{"compound": "amorphous Al79Sr21 oxide", "method": "r²SCAN+rVV10", "remark": "a learned potential made the glass", "S_vib at room temperature [k_B per atom]": 1.95, "ZPVE [meV/atom]": 83.5}